With r2SCAN+U, we obtain for rhombohedral NiCrF6 in R-3 a S_vib at 50 K of 9.6 J/(mol K), a S_vib at 100 K of 40.0 J/(mol K), a S_vib at 200 K of 109.6 J/(mol K), a S_vib at 298 K of 168.0 J/(mol K), a S_vib at 600 K of 291.2 J/(mol K) and a S_vib at 1000 K of 389.6 J/(mol K).
With r2SCAN meta-GGA, we obtain for monoclinic Y4C7 in P21/c a S_vib at 50 K of 12 J/(mol K), a S_vib at 100 K of 52 J/(mol K), a S_vib at 200 K of 139 J/(mol K), a S_vib at 298 K of 211 J/(mol K), a S_vib at 600 K of 365 J/(mol K) and a S_vib at 1000 K of 493 J/(mol K).
Calculations on rhombohedral BaIrNiAu in R3m (with the lattice vectors of BaIrNiCu) with PBEsol+DMFT yield a Sommerfeld coefficient γ of 8.032 mJ/(mol K²).
With r2SCAN meta-GGA, we obtain for tetragonal Au4Be3 in I4/mmm an energy above the hull (EAH) of 6 meV/atom, an E_coh of 3.70 eV per atom, a total density of states (TDOS) at E_F of 0.21 per eV per atom, a γ_bare of 3.50 mJ/(mol K²), a theoretical density of 14.31 g/cc and a DFT+SOC formation energy of -0.141 eV per atom.
With r2SCAN+U, we obtain for tetragonal Mg30NiVO32 in P4/mmm a constant-volume heat capacity (Cv, 50 K) of 32 J/(mol K), a constant-volume heat capacity (Cv, 100 K) of 262 J/(mol K), a constant-volume heat capacity (Cv, 200 K) of 858 J/(mol K), a constant-volume heat capacity (Cv, 298 K) of 1178 J/(mol K), a constant-volume heat capacity (Cv, 600 K) of 1472 J/(mol K) and a constant-volume heat capacity (Cv, 1000 K) of 1549 J/(mol K).
With r2SCAN meta-GGA, we obtain for TiBi in P63/mmc an energy above the hull (EAH) of 22 meV/atom, an E_coh of 3.70 eV per atom, a total density of states (TDOS) at E_F of 0.72 per eV per atom, a γ_bare of 3.38 mJ/(mol K²), a theoretical density of 8.89 g/cc and a DFT+SOC formation energy of -0.181 eV per atom.
With r2SCAN meta-GGA, we obtain for NiAs-type FeN in P63/mmc an energy above the hull (EAH) of 172 meV/atom, an E_coh of 4.70 eV per atom, a total density of states (TDOS) at E_F of 0.26 per eV per atom, a γ_bare of 1.24 mJ/(mol K²) and a theoretical density of 6.69 g/cc.
Calculations on TaMn2Co3 in Cmmm with r2SCAN meta-GGA yield an energy above the hull (EAH) of 8 meV/atom, an E_coh of 5.01 eV per atom, a total density of states (TDOS) at E_F of 0.32 per eV per atom, a γ_bare of 4.50 mJ/(mol K²), a theoretical density of 10.17 g/cc and a DFT+SOC formation energy of -0.249 eV per atom.
Calculations on hexagonal TmHg3 in P63/mmc with r2SCAN meta-GGA (remark: 4f levels left out) yield an energy above the hull (EAH) of 0.0 meV/atom, a total density of states (TDOS) at E_F of 0.43 per eV per atom, a γ_bare of 4.08 mJ/(mol K²), a theoretical density of 14.11 g/cc and a DFT+SOC formation energy of -0.408 eV per atom.
Calculations on monoclinic Sr3La2As4 in C2/m with PET-MAD, harmonic, on a structure that the potential relaxed and DFT didn't yield a first phononic band gap edge ratio from a machine-learned interatomic potential (upper/lower, 1 when there is no gap) of 1, a vibrational zero-point energy calculated with a machine learning force field of 21.5 meV/atom and a vibrational entropy at 298 K by a learned potential of 375.3 J/(mol K).
With r2SCAN meta-GGA, we obtain for SrGeSeO6 in P312 a S_vib at 50 K of 9.9 J/(mol K), a S_vib at 100 K of 36.0 J/(mol K), a S_vib at 200 K of 96.3 J/(mol K), a S_vib at 298 K of 152.1 J/(mol K), a S_vib at 600 K of 280.8 J/(mol K) and a S_vib at 1000 K of 387.9 J/(mol K).
Calculations on CaFe2Si2 in I4/mmm (-2% uniaxial strain along [100]) with PBEsol+DMFT yield a Sommerfeld coefficient γ of 44.840 mJ/(mol K²).
Calculations on orthorhombic MnAgZn3 in Cmcm with r2SCAN meta-GGA yield an energy above the hull (EAH) of 7 meV/atom, an E_coh of 2.18 eV per atom, a total density of states (TDOS) at E_F of 0.23 per eV per atom, a γ_bare of 2.75 mJ/(mol K²) and a theoretical density of 8.02 g/cc.
Calculations on Ti2TaIn in P4/mmm with PBEsol+DMFT yield a Sommerfeld coefficient γ of 9.964 mJ/(mol K²).
Calculations on trigonal Ta4W2Mo3 in P-3m1 with PBEsol+DMFT yield a Sommerfeld coefficient γ of 11.178 mJ/(mol K²).
Calculations on La3Zn2Ge4 in C2/m with r2SCAN meta-GGA yield an energy above the hull (EAH) of 0.0 meV/atom, an E_coh of 4.17 eV per atom, a total density of states (TDOS) at E_F of 0.37 per eV per atom, a γ_bare of 7.83 mJ/(mol K²) and a theoretical density of 6.71 g/cc.